CaLaNi$_{10}$ [Pmmm, No. 47] | DFT (r2SCAN) | states at the Fermi level per eV per atom of its element (Ca 3d) 0.14 | states at the Fermi level per eV per atom of its element (La 5d) 0.22 | states at the Fermi level per eV per atom of its element (La 4f) 0.045 | states at the Fermi level per eV per atom of its element (Ni 3d) 0.71
Hf2Nb2Pd [I4/mmm] | DFT (r2SCAN) | interband ε2 (3 eV) 15 | interband ε2 (5 eV) 13
Sc$_2$NiZn$_3$ [R$\bar{3}$m, No. 166] | DFT (r2SCAN) | reflectance (450 nm) 52 % | reflectance (550 nm) 57 % | reflectance (633 nm) 57 % | reflectance (650 nm) 57 %
TiVC2 [P63/mmc] | r²SCAN with spin–orbit coupling | orbital moments (spins along c, V) -0.009 μB | orbital moments (spins along a, V) -0.003 μB